{"formula": "BaSrZrTiO6", "sg": "F-43m", "xc": "GGA-PBE", "unit-cell volume [Å³]": 553.2, "number of atoms in the cell": 40, "volume per atom [Å³]": 13.83}
{"formula": "TiCuZn", "sg": "P4mm", "xc": "PET-OMat-S (machine-learned potential)", "cell volume V (Z = 2) [Å³]": 86.50, "volume per atom [Å³]": 14.42}